We ran r2SCAN on Co2AlSi2 (space group P-3m1, #164) and found that its ε_2 at 0.5 eV excluding the intraband (Drude) term is 20, its ε_2 at 0.75 eV excluding the intraband (Drude) term is 23, its ε_2 at 1 eV excluding the intraband (Drude) term is 8.8, its ε_2 at 1.25 eV excluding the intraband (Drude) term is 9.5, its ε_2 at 1.5 eV excluding the intraband (Drude) term is 16 and its ε_2 at 2 eV excluding the intraband (Drude) term is 12.

When Y2ScNi (space group Pnma, #62) is calculated with r2SCAN, the ε_2 at 0.5 eV excluding the intraband (Drude) term is 58, the ε_2 at 0.75 eV excluding the intraband (Drude) term is 40, the ε_2 at 1 eV excluding the intraband (Drude) term is 31, the ε_2 at 1.25 eV excluding the intraband (Drude) term is 25, the ε_2 at 1.5 eV excluding the intraband (Drude) term is 24 and the ε_2 at 2 eV excluding the intraband (Drude) term is 17.

We ran r2SCAN on Sr2Pd3ZnGe4 (space group P-4m2) and found that its ε_2 at 3 eV excluding the intraband (Drude) term is 6.5 and its ε_2 at 5 eV excluding the intraband (Drude) term is 7.4.

When PtAu2Sn2Sb2 (space group C2/m, #12) is calculated with r2SCAN, the ε_2 at 3 eV excluding the intraband (Drude) term is 12 and the ε_2 at 5 eV excluding the intraband (Drude) term is 5.1.

We ran r2SCAN on HfV5Mo6 (space group Immm, #71) and found that its ε_2 at 3 eV excluding the intraband (Drude) term is 24 and its ε_2 at 5 eV excluding the intraband (Drude) term is 14.

We ran r2SCAN on Pt12InSn3 (space group P4/mmm, #123) and found that its ε_2 at 3 eV excluding the intraband (Drude) term is 17 and its ε_2 at 5 eV excluding the intraband (Drude) term is 7.6.

We ran r2SCAN on Ba3In2Si4 (space group C2/m, #12) and found that its ε_2 at 0.5 eV excluding the intraband (Drude) term is 14, its ε_2 at 0.75 eV excluding the intraband (Drude) term is 11, its ε_2 at 1 eV excluding the intraband (Drude) term is 16, its ε_2 at 1.25 eV excluding the intraband (Drude) term is 13, its ε_2 at 1.5 eV excluding the intraband (Drude) term is 17 and its ε_2 at 2 eV excluding the intraband (Drude) term is 17.

When Ca2AgSb (space group P4/mmm, #123) is calculated with r2SCAN+rVV10, the ε_2 at 3 eV excluding the intraband (Drude) term is 8.9 and the ε_2 at 5 eV excluding the intraband (Drude) term is 5.8.

We ran r2SCAN on Ru2Be3 (space group P4/mbm, #127) and found that its ε_2 at 3 eV excluding the intraband (Drude) term is 22 and its ε_2 at 5 eV excluding the intraband (Drude) term is 6.9.

We ran r2SCAN+rVV10 on Ag5AuTe4 (space group C2/m) and found that its ε_2 at 3 eV excluding the intraband (Drude) term is 11 and its ε_2 at 5 eV excluding the intraband (Drude) term is 7.7.

When Sc2MgPd3 (space group P-3m1) is calculated with r2SCAN, the ε_2 at 3 eV excluding the intraband (Drude) term is 6.1 and the ε_2 at 5 eV excluding the intraband (Drude) term is 11.

When La3MgAg4 (space group P4/mmm, #123) is calculated with r2SCAN, the ε_2 at 3 eV excluding the intraband (Drude) term is 6.8 and the ε_2 at 5 eV excluding the intraband (Drude) term is 4.5.